compound; space group; system; theory; remark; result
CoFeCaSi2; I-4m2; -; r2SCAN meta-GGA; metallic, and in good metals electrons carry most of the heat; "ratio of bulk to shear moduli (K/G) 1.40; longitudinal acoustic velocity 6.61 km/s; v_t 4.00 km/s; average speed of sound 4.42 km/s; Debye characteristic temperature 532 K; κ_min 1.3 W/m-K"
Mg4CuO5; C2/m; -; r2SCAN meta-GGA; -; "elastic stiffness constant C44 128 GPa; elastic stiffness constant C55 90.6 GPa; elastic stiffness constant C66 140 GPa; elastic stiffness constant C15 -27.1 GPa; elastic stiffness constant C25 -3.7 GPa; elastic stiffness constant C35 -39.2 GPa"
Nb2Te3; C2/m; -; r2SCAN+rVV10; -; "shear modulus G 33.6 GPa; Young's modulus (Y) 84.0 GPa; negative ratio of transverse to axial strain 0.25; calculated density 7.62 g/cm3; bulk modulus B 46.7 GPa; A_U 2.0"
alpha-quartz-type FePO4; P3121; at 300 K; r2SCAN+U; -; median group speed of heat-conducting phonon modes 2.2 km/s
Mg2Co5AlB2; P4/mbm; -; r2SCAN meta-GGA; -; "width of the photon-energy range with hyperbolic dispersion 0.00 eV; mean imaginary dielectric constant ε₂ due to interband transitions at wavelengths of 800 to 2500 nm 26"
C20H26FNO2; P1; -; HSE06 hybrid DFT; -; theoretical bandgap 5.26 eV
WPaLi2O6; P-1; -; r2SCAN meta-GGA; may be too low, without LO-TO splitting; phonon cut-off frequency ν_max 760 1/cm
Mg2SiSb2Te; I-4m2; -; r2SCAN+rVV10; -; "shear modulus G 16 GPa; Young's modulus (Y) 44 GPa"